Calculations on Ge$_3$Li$_4$Mg$_2$Pt$_3$ (space group P3m1, trigonal) with r²SCAN yield a volumetric mass density of 8.40 g/cm^3, a formation energy ΔE$_{cp}$ relative to the most competing phases of 1 meV/atom, an energy of cohesion of 3.85 eV per atom and an electronic DOS g(E$_F$) of 0.30 per eV per atom. With r²SCAN, we obtain for vysotskite (palladium monosulfide) (space group P4$_2$/m, tetragonal) a volumetric mass density of 6.61 g/cm^3, a formation energy ΔE$_{cp}$ relative to the most competing phases of -128 meV/atom and an energy of cohesion of 3.99 eV per atom. Experiment gives it a density of 6.731 g/cm³ (vysotskite, from unit cell) and a cohesive energy of 724 kJ/mol, or 3.75 eV per atom (heats of formation). With r²SCAN, we obtain for MgBeF4 (space group I41/amd) a volumetric mass density of 3.14 g/cm^3, a formation energy ΔE$_{cp}$ relative to the most competing phases of 38 meV/atom and an energy of cohesion of 5.14 eV per atom. Calculations on W2BeB2 (space group P4/mbm) with r²SCAN yield a volumetric mass density of 13.18 g/cm^3, a formation energy ΔE$_{cp}$ relative to the most competing phases of 100 meV/atom, an energy of cohesion of 6.69 eV per atom and an electronic DOS g(E$_F$) of 0.58 per eV per atom. Calculations on Al$_4$CoGaZr (space group Pmm2, orthorhombic) with r²SCAN yield a volumetric mass density of 4.90 g/cm^3, a formation energy ΔE$_{cp}$ relative to the most competing phases of 21 meV/atom, an energy of cohesion of 4.43 eV per atom and an electronic DOS g(E$_F$) of 0.30 per eV per atom. With GGA-PBE, we obtain for Ag$_5$ClIPS$_4$ (space group Pm, monoclinic) a volumetric mass density of 5.073 g/cm^3, an average nearest-neighbor distance ⟨d$_{NN}$⟩ of 2.375 Å, a mean bond length at the Cl site for 3-fold coordination of 2.653 Å and a mean bond length at the I site for 3-fold coordination of 2.862 Å. Calculations on HfPt$_2$Y (space group Pmmn, orthorhombic) with r²SCAN yield a volumetric mass density of 13.42 g/cm^3, a formation energy ΔE$_{cp}$ relative to the most competing phases of 48 meV/atom, an energy of cohesion of 6.70 eV per atom and an electronic DOS g(E$_F$) of 0.62 per eV per atom. Calculations on PaZn$_3$ (space group P6$_3$/mmc, hexagonal) with r²SCAN yield a volumetric mass density of 9.67 g/cm^3, a formation energy ΔE$_{cp}$ relative to the most competing phases of 79 meV/atom, an energy of cohesion of 2.76 eV per atom and an electronic DOS g(E$_F$) of 1.04 per eV per atom. Calculations on AuBrTe$_2$ (space group Cmcm, orthorhombic) with rev-vdW-DF2 yield a volumetric mass density of 7.71 g/cm^3, a formation energy ΔE$_{cp}$ relative to the most competing phases of -38 meV/atom and an electronic DOS g(E$_F$) of 0.10 per eV per atom. Calculations on AuRbTe (space group Cmcm, orthorhombic) with r²SCAN+rVV10 yield a volumetric mass density of 5.82 g/cm^3 and an energy of cohesion of 3.10 eV per atom. Calculations on zirconium(IV) telluride (space group P6$_3$mc, hexagonal) with r²SCAN+D4 yield a volumetric mass density of 5.96 g/cm^3, a formation energy ΔE$_{cp}$ relative to the most competing phases of 7 meV/atom and an electronic DOS g(E$_F$) of 0.19 per eV per atom. Experiment gives ZrTe2 (P-3m1) a density of 6.38 g/cm³. Calculations on Al$_4$NiSc (space group Cmcm, orthorhombic) with r²SCAN yield a volumetric mass density of 3.66 g/cm^3, a formation energy ΔE$_{cp}$ relative to the most competing phases of 32 meV/atom, an energy of cohesion of 4.37 eV per atom and an electronic DOS g(E$_F$) of 0.32 per eV per atom.